Sr2Zn3GaGe4 (P-4m2)
functional: DFT (r2SCAN)
permittivity at 633 nm (ε1): 8.4
permittivity at 633 nm (ε2): 23

KAs2 (C2/m)
functional: r²SCAN+rVV10
electron density of states mass: 0.26 m_e
effective density of conduction states at 300 K: 3.3e+18 per cm³
distance to the next conduction band: 0.35 eV
hole mass: 0.57 m_e
hole density of states mass: 0.92 m_e
effective density of valence states at 300 K: 2.2e+19 per cm³

In2Ag3Cu3 (R-3m), 1/1 SL
functional: DFT-PBEsol
volume: 15.8 Å³/atom

Sr6AsN2Cl3 (C2/m)
functional: r²SCAN+rVV10
quadrupole coupling size (N): 0.573 MHz
highest NQR line (N): 0.432 MHz

RuV2Ta3 (P4/mmm)
functional: DFT (r2SCAN)
formation energy: -0.23 eV/atom

HfSn2S3Se3 (P3m1)
functional: rVV10
formation energy: -0.75 eV/atom

Mg2Ti3O8 (P63mc), Ti on Mg's site, site 2b at 1/3 2/3 0.39, in the growth that favours it most
functional: r²SCAN with HSE06 band edges
remark: further charges may be stable
formation energy with Fermi level at valence band top (charge +2): -8.15 eV

Zn2O2F4 (C2/m)
functional: hybrid DFT (HSE06)
calculated band gap: 4.61 eV

MgP2 (P4_32_12), missing P atom (VP), Wyckoff position 8b at (0.02, 0.02, 0.63), most favourable chemical potential limit for the defect
functional: r²SCAN with HSE06 band edges
formation energy with Fermi level at valence band top (charge +1): 1.08 eV
formation energy with Fermi level at valence band top (charge 0): 2.21 eV
formation energy with Fermi level at valence band top (charge -1): 3.48 eV

La5AuSe8 (I-4)
functional: r²SCAN+rVV10
mean Bader charge (La): 1.82 e
mean Bader charge (Au): 0.13 e
mean Bader charge (Se): -1.15 e

AuAgTa (P4/nmm)
functional: DFT (r2SCAN)
interband ε2 (3 eV): 13
interband ε2 (5 eV): 8.2

MoNb5Ti2 (I4/mmm)
functional: DFT (LDA)
density of states within about 0.4 eV of the Fermi level: 1.489 states/eV per atom